{"formula": "KLi3", "sg": "Fm-3m", "xc": "DFT (PBEsol)", "remark": "doubtful: the cell and its end members may not have kept one structure", "mixing energy relative to K and Li in the Im-3m structure [meV/atom]": 164.8}